DFT results

r²SCAN+SOC gives tetragonal CoPt$_2$Ni$_5$ in No. 139 (uniaxial [001] strain of -1.5%) a mean density of states in a window of roughly ±0.2 eV centred on E$_F$ of 0.980 states/eV per atom, a max. atomic spin moment m$_s$ of 2.094 Bohr magnetons and a maximum on-site orbital magnetic moment (absolute value) of 0.064 Bohr magnetons.